First-principles data

KZnAlF$_6$ (Pnma)
functional: HSE06
theoretical band gap: 7.64 eV

Ra$_4$CaHf$_5$O$_{15}$ (R$\bar{3}$m)
functional: r2SCAN
theoretical band gap: 4.21 eV